Computed values

LaTiNi₂ intermetallic (space group Amm2) / PBEsol+DMFT / electronic specific heat coefficient Cel/T: 13.496 mJ/(mol K²)
Li3AmTe3 (space group R-3) / r²SCAN+rVV10 / energy above hull (E_hull): 66 meV/atom / cohesive energy: 3.35 eV per atom / electronic density of states at the Fermi level N(EF): 0.40 per eV per atom / bare linear specific-heat coefficient γb: 6.58 mJ/(mol K²) / calculated density: 5.42 g/cm^3 / SOC-corrected formation energy: -1.217 eV per atom
CaAuAl₂ intermetallic (space group Cmcm) / DFT-r2SCAN / energy above hull (E_hull): 0.0 meV/atom / cohesive energy: 3.79 eV per atom / electronic density of states at the Fermi level N(EF): 0.30 per eV per atom / bare linear specific-heat coefficient γb: 2.84 mJ/(mol K²) / calculated density: 6.01 g/cm^3 / SOC-corrected formation energy: -0.646 eV per atom
MnPd₅In₂ intermetallic (space group Fmmm) / DFT-r2SCAN / energy above hull (E_hull): 74 meV/atom / cohesive energy: 4.05 eV per atom / electronic density of states at the Fermi level N(EF): 0.31 per eV per atom / bare linear specific-heat coefficient γb: 5.92 mJ/(mol K²) / calculated density: 10.5 g/cm^3
Hf₅Co₄Zn intermetallic (space group P4/mmm) / PBEsol+DMFT / electronic specific heat coefficient Cel/T: 39.94 mJ/(mol K²)
AlTiBO₅ (space group Pnnm) / r²SCAN+U, harmonic, at constant volume / CV at 298 K (harmonic, r²SCAN+U): 120.8 J/(mol K)
Am3SbTe2 (space group Immm) / r²SCAN+rVV10 / energy above hull (E_hull): 0.0 meV/atom / cohesive energy: 4.11 eV per atom / electronic density of states at the Fermi level N(EF): 0.67 per eV per atom / bare linear specific-heat coefficient γb: 9.48 mJ/(mol K²) / calculated density: 9.40 g/cm^3 / SOC-corrected formation energy: -1.479 eV per atom
sodium thallium mercury chloride Na₂TlHgCl₆ (space group R3) / r²SCAN+rVV10 / energy above hull (E_hull): 75 meV/atom / cohesive energy: 2.68 eV per atom / electronic density of states at the Fermi level N(EF): 0.31 per eV per atom / bare linear specific-heat coefficient γb: 7.3 mJ/(mol K²) / calculated density: 4.24 g/cm^3 / SOC-corrected formation energy: -1.338 eV per atom
Mg6IrAg5 (space group Immm) / DFT-r2SCAN / energy above hull (E_hull): 5 meV/atom / cohesive energy: 2.88 eV per atom / electronic density of states at the Fermi level N(EF): 0.31 per eV per atom / bare linear specific-heat coefficient γb: 8.8 mJ/(mol K²) / calculated density: 6.98 g/cm^3 / SOC-corrected formation energy: -0.234 eV per atom
HfV5Ga6 (space group Cmmm) / DFT-r2SCAN / energy above hull (E_hull): 67 meV/atom / cohesive energy: 4.21 eV per atom / electronic density of states at the Fermi level N(EF): 0.40 per eV per atom / bare linear specific-heat coefficient γb: 11.4 mJ/(mol K²) / calculated density: 7.87 g/cm^3 / SOC-corrected formation energy: -0.312 eV per atom
strontium lanthanum nitride SrLaN₄ (space group C2) / DFT-r2SCAN / energy above hull (E_hull): 23 meV/atom / cohesive energy: 4.97 eV per atom / electronic density of states at the Fermi level N(EF): 0.48 per eV per atom / bare linear specific-heat coefficient γb: 6.84 mJ/(mol K²) / calculated density: 5.23 g/cm^3
CoPt₅Bi intermetallic (space group P4/mmm) / DFT-r2SCAN / energy above hull (E_hull): 67 meV/atom / cohesive energy: 5.15 eV per atom / electronic density of states at the Fermi level N(EF): 0.60 per eV per atom / bare linear specific-heat coefficient γb: 9.87 mJ/(mol K²) / calculated density: 17.06 g/cm^3 / SOC-corrected formation energy: -0.036 eV per atom
MgPt2O6 (space group P-31m) / DFT-r2SCAN / energy above hull (E_hull): 91 meV/atom / cohesive energy: 4.35 eV per atom / electronic density of states at the Fermi level N(EF): 0.26 per eV per atom / bare linear specific-heat coefficient γb: 5.49 mJ/(mol K²) / calculated density: 8.57 g/cm^3 / SOC-corrected formation energy: -1.032 eV per atom
amorphous Ge18Se50Te32 / r²SCAN+rVV10 (remark: a learned potential made the glass) / phonon contribution to the entropy at 300 K: 5.30 k_B per atom / E_ZPE: 24.1 meV/atom
Ca₆In₅ intermetallic (space group Immm) / DFT-r2SCAN / energy above hull (E_hull): 37 meV/atom / cohesive energy: 2.74 eV per atom / electronic density of states at the Fermi level N(EF): 0.52 per eV per atom / bare linear specific-heat coefficient γb: 13.5 mJ/(mol K²) / calculated density: 4.03 g/cm^3
EuPdPb₂ intermetallic (space group Cmcm) / DFT-r2SCAN / energy above hull (E_hull): 0.0 meV/atom / cohesive energy: 3.58 eV per atom / electronic density of states at the Fermi level N(EF): 0.45 per eV per atom / bare linear specific-heat coefficient γb: 4.28 mJ/(mol K²) / calculated density: 10.76 g/cm^3 / SOC-corrected formation energy: -0.603 eV per atom
Ba₂Pd₅Pt₅ intermetallic (space group Pmmm) / DFT-r2SCAN / energy above hull (E_hull): 1 meV/atom / cohesive energy: 4.93 eV per atom / electronic density of states at the Fermi level N(EF): 0.66 per eV per atom / bare linear specific-heat coefficient γb: 18.6 mJ/(mol K²) / calculated density: 12.85 g/cm^3 / SOC-corrected formation energy: -0.496 eV per atom
indium gallium nitride InGa₂N₃ (space group Cmc2₁) / DFT-r2SCAN / S_vib at 50 K: 6.0 J/(mol K) / S_vib at 100 K: 26.4 J/(mol K) / S_vib at 200 K: 70.2 J/(mol K) / S_vib at 298 K: 108.6 J/(mol K) / S_vib at 600 K: 196.2 J/(mol K) / S_vib at 1000 K: 268.2 J/(mol K)
iron gallium germanide FeGaGe (space group Fddd), (010) surface, 4.3 Å thick film / PBEsol+DMFT / electronic specific heat coefficient Cel/T: 59.34 mJ/(mol K²)
Co4Mn3 (space group R-3m) / PBEsol+DMFT / electronic specific heat coefficient Cel/T: 49.476 mJ/(mol K²)
copper palladium bismuth antimonide Cu₆Pd₂BiSb (space group P6̄m2) / PBEsol+DMFT / electronic specific heat coefficient Cel/T: 8.31 mJ/(mol K²)
B11 TiAu (space group P4/nmm) / PBEsol+DMFT / electronic specific heat coefficient Cel/T: 2.910 mJ/(mol K²)
LiZrCoSi (space group P42/mmc) / PBEsol+DMFT / electronic specific heat coefficient Cel/T: 7.708 mJ/(mol K²)
MgFeIr₂ intermetallic (space group Fm3̄m) / DFT-r2SCAN / energy above hull (E_hull): 16 meV/atom / cohesive energy: 5.44 eV per atom / electronic density of states at the Fermi level N(EF): 0.32 per eV per atom / bare linear specific-heat coefficient γb: 3.00 mJ/(mol K²) / calculated density: 13.83 g/cm^3 / SOC-corrected formation energy: -0.269 eV per atom
palladium telluride Pd₄Te (space group P4̄2₁c) / DFT-r2SCAN / energy above hull (E_hull): 40 meV/atom / cohesive energy: 3.93 eV per atom / electronic density of states at the Fermi level N(EF): 0.40 per eV per atom / bare linear specific-heat coefficient γb: 4.75 mJ/(mol K²) / calculated density: 10.7 g/cm^3 / SOC-corrected formation energy: -0.184 eV per atom [measured: Pd4Te (primitive cubic): density = 11.4 g/cm³ (pycnometry)]
Sc₄FeZn₃ intermetallic (space group P4/mmm) / PBEsol+DMFT / electronic specific heat coefficient Cel/T: 14.112 mJ/(mol K²)
InAlPBi (space group P4̄m2) / PET-OMAD-S (machine-learned potential) / wavenumber of the lowest-lying optical phonon at the Brillouin zone centre (negative if imaginary): 31.80 1/cm / orientation-averaged linear thermal expansion coefficient αL(300 K): 4.337 ×10⁻⁶ K⁻¹ / Grüneisen γ(300 K): 0.497 / heat capacity Cp at 300 K: 92.36 J/(mol K) / S(298.15 K): 147.24 J/(mol K)
ZnO–SiO₂–GeO₂ glass (57 mol% ZnO, 30 mol% SiO₂, 13 mol% GeO₂) / r²SCAN+rVV10 (remark: a learned potential made the glass) / phonon contribution to the entropy at 300 K: 2.36 k_B per atom / E_ZPE: 78.0 meV/atom
TiTa₄ intermetallic (space group R3̄m) / PBEsol+DMFT / electronic specific heat coefficient Cel/T: 18.780 mJ/(mol K²)
La₂Ni₂SnSiN₂ (space group P4mm), superlattice with a 1 + 1 repeat / PBEsol+DMFT / electronic specific heat coefficient Cel/T: 9.752 mJ/(mol K²)
WMnPt₆ intermetallic (space group P4/mmm) / DFT-r2SCAN / energy above hull (E_hull): 11 meV/atom / cohesive energy: 6.06 eV per atom / electronic density of states at the Fermi level N(EF): 0.51 per eV per atom / bare linear specific-heat coefficient γb: 9.60 mJ/(mol K²) / calculated density: 19.27 g/cm^3 / SOC-corrected formation energy: -0.377 eV per atom
Co₄Pd₃Ni intermetallic (space group Immm) / PBEsol+DMFT / electronic specific heat coefficient Cel/T: 241.28 mJ/(mol K²)